* Fe2B(101) deposited on ZnGeN2(100): r²SCAN+rVV10 with HSE06 band edges (remark: this method failed a lab check: a barrier's change between two metals on one substrate) electron barrier 1.26 eV, hole barrier 2.01 eV